[r²SCAN] GaI3 (Cmc21): unit cell volume (Z = 4) = 720.0 Å³
[PBEsol] LaSn₂ (I4₁/amd, No. 141): unit cell volume = 357.7 Å³, number of atoms in the cell = 12
[r²SCAN] YSc2In2N5 (Imm2): unit cell volume = 251.3 Å³, number of atoms in the cell = 20
[r²SCAN] NbFeRuPt (Pmmm): unit cell volume (4 atoms) = 58.32 Å³